## C12H14N4O4Zn (C2/c)
r²SCAN+rVV10 results
layer-to-layer distance in the crystal: 5.41 Å
closest atomic contact between neighboring layers: 2.20 Å

## AsHgSb (C2/m)
r²SCAN+rVV10 results
layer-to-layer distance in the crystal: 8.60 Å
closest atomic contact between neighboring layers: 3.58 Å